Simulation summary

With SevenNet-0 (machine-learned potential), we obtain for Cd2HfPbO6 (I4/m) a unit-cell volume (Z = 2) of 273.4 Å³.

With r2SCAN, we obtain for ZrTi2ZnIn2 (I4/mmm) a conventional cell volume (Z = 4) of 449.4 Å³.

Calculations on D03 Fe3Ga (Fm-3m) with rMS-RPBEl yield a volume of the conventional unit cell of 190.8 Å³ and a number of atoms in the cell of 16.

Calculations on AlGe5 (Imm2) with r2SCAN yield a unit cell volume (Z = 2) of 278.8 Å³.